formula & space group & theory & result \\
\hline
Ir$_3$Ge$_2$Te & P2$_1$/c & r2SCAN+rVV10 & volume of the unit cell 813.1 Å³; number of formula units Z 8; volume per atom 16.94 Å³ \\
Mn$_2$RhGe & P4/mmm & r2SCAN+rVV10 & volume of the unit cell 55.88 Å³; number of atoms in the cell 4 \\